According to r2SCAN+rVV10, Ga<sub>2</sub>SeS<sub>2</sub> (I4<sub>1</sub>md) has an ab-plane effective electron mass of 0.48 m_e and an electron effective mass along [001] of 0.54 m_e.
According to r2SCAN+U, Li<sub>4</sub>AgCrCl<sub>8</sub> (Cmmm) has an electric field gradient V<sub>zz</sub> at Cr of 0.188 ×10²¹ V/m², an electric field gradient asymmetry η at the chromium nucleus of 0.66, a modulus of the chromium nuclear quadrupole coupling e²Qq/h of 0.682 MHz and a max. NQR freq. (Cr) of 0.365 MHz.
At the WC level, BaPd2As2 (P4/mmm) (at 3 GPa) shows an average DOS within approximately ±0.2 eV of the Fermi level of 0.365 states/eV per atom and a ΔH relative to I4/mmm of 28.97 meV/atom.
At the r2SCAN+rVV10 level, C<sub>5</sub>H<sub>10</sub>F<sub>2</sub>N<sub>2</sub> (C2/c) shows a shear modulus of 5.3 GPa, an elastic modulus (E) of 13.9 GPa, a Poisson's ratio (μ) of 0.31, a crystallographic density D<sub>x</sub> of 1.48 g/cm^3, a bulk modulus of 11.7 GPa and a universal anisotropy index A^U of 2.0.